Calculated properties

DyIr6B4 in P6/mmm, No. 191
functional: r²SCAN, quasi-harmonic to first order, at constant pressure, with the electrons' part, if any
heat capacity at constant pressure at 300 K (r2SCAN): 230 J/(mol K)

Ba2Hf7O16 in R-3
functional: r²SCAN, quasi-harmonic to first order, at constant pressure, with the electrons' part, if any
heat capacity at constant pressure at 300 K (r2SCAN): 497 J/(mol K)

Ba24Zr3RuO31S in P4mm, No. 99
functional: r²SCAN, quasi-harmonic to first order, at constant pressure, with the electrons' part, if any
heat capacity at constant pressure at 300 K (r2SCAN): 1368 J/(mol K)

Zr3NbC4 in R-3m, No. 166
functional: r²SCAN, quasi-harmonic to first order, at constant pressure, with the electrons' part, if any
heat capacity at constant pressure at 300 K (r2SCAN): 153.6 J/(mol K)

CaMn2As2 in P-3m1
functional: r²SCAN, quasi-harmonic to first order, at constant pressure, with the electrons' part, if any
heat capacity at constant pressure at 300 K (r2SCAN): 119.5 J/(mol K)

ε-Cu3Sn in Pmmn
functional: r²SCAN, quasi-harmonic to first order, at constant pressure, with the electrons' part, if any
heat capacity at constant pressure at 300 K (r2SCAN): 101.2 J/(mol K)
experiment: heat capacity = 101 J/(mol K) (orthorhombic Cu3Ti type)

Nb5Si3B in P63/mcm, No. 193
functional: r²SCAN, quasi-harmonic to first order, at constant pressure, with the electrons' part, if any
heat capacity at constant pressure at 300 K (r2SCAN): 195.3 J/(mol K)

Li4ZnP2 in Cc, No. 9
functional: r²SCAN+rVV10, quasi-harmonic to first order, at constant pressure, with the electrons' part, if any
heat capacity at constant pressure at 300 K (r2SCAN): 153.3 J/(mol K)

V6SiC3 in P21/m, No. 11
functional: r²SCAN, quasi-harmonic to first order, at constant pressure, with the electrons' part, if any
heat capacity at constant pressure at 300 K (r2SCAN): 195 J/(mol K)

zinc-blende GeSi
functional: r²SCAN, quasi-harmonic to first order, at constant pressure, with the electrons' part, if any
heat capacity at constant pressure at 300 K (r2SCAN): 43.0 J/(mol K)

CrN2 in P63/mmc
functional: r²SCAN, quasi-harmonic to first order, at constant pressure, with the electrons' part, if any
heat capacity at constant pressure at 300 K (r2SCAN): 40.5 J/(mol K)

GdNiIn5 in P4/mmm, No. 123
functional: r²SCAN, quasi-harmonic to first order, at constant pressure, with the electrons' part, if any
heat capacity at constant pressure at 300 K (r2SCAN): 177.1 J/(mol K)

Sr2Zn5Ga3 in P4mm, No. 99
functional: r²SCAN, quasi-harmonic to first order, at constant pressure, with the electrons' part, if any
heat capacity at constant pressure at 300 K (r2SCAN): 251 J/(mol K)

Sc2ZrN3 in Immm, No. 71
functional: r²SCAN, quasi-harmonic to first order, at constant pressure, with the electrons' part, if any
heat capacity at constant pressure at 300 K (r2SCAN): 116.4 J/(mol K)

YGeAsO6 in P312, No. 149
functional: r²SCAN, quasi-harmonic to first order, at constant pressure, with the electrons' part, if any
heat capacity at constant pressure at 300 K (r2SCAN): 159.3 J/(mol K)

indium tellurate (In2TeO6) in P321, No. 150
functional: r²SCAN, quasi-harmonic to first order, at constant pressure, with the electrons' part, if any
heat capacity at constant pressure at 300 K (r2SCAN): 169.2 J/(mol K)

Ti2TaC3 in Immm, No. 71
functional: r²SCAN, quasi-harmonic to first order, at constant pressure, with the electrons' part, if any
heat capacity at constant pressure at 300 K (r2SCAN): 107.4 J/(mol K)

inverse perovskite Sc3InC
functional: r²SCAN, quasi-harmonic to first order, at constant pressure, with the electrons' part, if any
heat capacity at constant pressure at 300 K (r2SCAN): 110.0 J/(mol K)

Ag2ZnSiTe4 in I-4
functional: r²SCAN, quasi-harmonic to first order, at constant pressure, with the electrons' part, if any
heat capacity at constant pressure at 300 K (r2SCAN): 192.0 J/(mol K)

HfNi3Ge2 in C2/m, No. 12
functional: r²SCAN, quasi-harmonic to first order, at constant pressure, with the electrons' part, if any
heat capacity at constant pressure at 300 K (r2SCAN): 144.0 J/(mol K)

TiVN2 in I41/amd, No. 141
functional: r²SCAN, quasi-harmonic to first order, at constant pressure, with the electrons' part, if any
heat capacity at constant pressure at 300 K (r2SCAN): 75.6 J/(mol K)

antiperovskite Lu3AlC in Pm-3m
functional: r²SCAN, quasi-harmonic to first order, at constant pressure, with the electrons' part, if any
heat capacity at constant pressure at 300 K (r2SCAN): 113.5 J/(mol K)

CaCu5-type ThNi5
functional: r²SCAN, quasi-harmonic to first order, at constant pressure, with the electrons' part, if any
heat capacity at constant pressure at 300 K (r2SCAN): 145.8 J/(mol K)

Sc3PbB in Pm-3m
functional: r²SCAN, quasi-harmonic to first order, at constant pressure, with the electrons' part, if any
heat capacity at constant pressure at 300 K (r2SCAN): 111.0 J/(mol K)

Zn2As2O7 in C2/c
functional: r²SCAN, quasi-harmonic to first order, at constant pressure, with the electrons' part, if any
heat capacity at constant pressure at 300 K (r2SCAN): 204 J/(mol K)

Zn4B6O13 in I-43m, No. 217
functional: r²SCAN, quasi-harmonic to first order, at constant pressure, with the electrons' part, if any
heat capacity at constant pressure at 300 K (r2SCAN): 322 J/(mol K)

ScInTe3 in R3m, No. 160
functional: r²SCAN+rVV10, quasi-harmonic to first order, at constant pressure, with the electrons' part, if any
heat capacity at constant pressure at 300 K (r2SCAN): 121.5 J/(mol K)

β-ditantalum nitride (Ta2N)
functional: r²SCAN, quasi-harmonic to first order, at constant pressure, with the electrons' part, if any
heat capacity at constant pressure at 300 K (r2SCAN): 62.4 J/(mol K)
experiment: Ta2N (phase not stated): heat capacity = 16.202 cal/(mol K) (298 K)

epsilon-titanium monoxide (TiO)
functional: r²SCAN, quasi-harmonic to first order, at constant pressure, with the electrons' part, if any
heat capacity at constant pressure at 300 K (r2SCAN): 37.4 J/(mol K)
experiment: TiO (α): heat capacity = 9.55 cal/(mol K) (298 K)

lithium triniobate (LiNb3O8) in P21/c, No. 14
functional: r²SCAN, quasi-harmonic to first order, at constant pressure, with the electrons' part, if any
heat capacity at constant pressure at 300 K (r2SCAN): 228 J/(mol K)

InAl(BO3)2 in R-3, No. 148
functional: r²SCAN, quasi-harmonic to first order, at constant pressure, with the electrons' part, if any
heat capacity at constant pressure at 300 K (r2SCAN): 150 J/(mol K)

NiSi2 in Fm-3m
functional: r²SCAN, quasi-harmonic to first order, at constant pressure, with the electrons' part, if any
heat capacity at constant pressure at 300 K (r2SCAN): 65.4 J/(mol K)